Computed values

With GGA-PBEsol, we obtain for Ni2ZrTi in Pm (superlattice with a 1 + 1 repeat) a volume of 14.8 A^3/atom.

Calculations on TaTe in P-6m2 with r2SCAN meta-GGA yield a bulk modulus B of 138 GPa.